Computed values

Crystal & Space group & Case & Theory & Result \\
\hline
Ru$_2$HfSn & P4/mmm, No. 123 & - & r2SCAN & calculated energy gap including spin-orbit interaction 0.00 eV \\
Sr$_2$Ca$_2$SbAsO(100) slab & I4mm, No. 107 & Sr$_2$Ca$_2$SbAsO-terminated, with Sr$_2$Ca$_2$SbAsO beneath, from the bulk band edges & r2SCAN+rVV10 & E$_{vac}$ − E$_{CBM}$ 2.42 eV \\